amorphous WO3, interstitial Cu, mean over sites by HSE06 hybrid DFT (remark: this method failed its lab check; a learned potential made the glass; only 2 of 6 sites gave a value) → effective correlation energy U_eff at q = +2 1.85 eV
glassy O-Al-Hf (25 at.% Al and 12.5 at.% Hf, balance O), Ru_Al defect, mean over sites by HSE06 hybrid DFT (remark: this method failed its lab check; a learned potential made the glass) → effective correlation energy U_eff at q = +2 1.20 eV, effective correlation energy U_eff at q = +1 1.15 eV, effective correlation energy U_eff at q = 0 1.06 eV
glassy Al-N (50 at.% N, balance Al), Ti_Al defect, mean over sites by HSE06 hybrid DFT (remark: this method failed its lab check in oxides; a learned potential made the glass; only 2 of 6 sites gave a value) → effective correlation energy U_eff at q = 0 1.16 eV
glassy O-Ti (33.3 at.% Ti, balance O), Bi_Ti defect, mean over sites by HSE06 hybrid DFT (remark: this method failed its lab check; a learned potential made the glass) → effective correlation energy U_eff at q = 0 -0.72 eV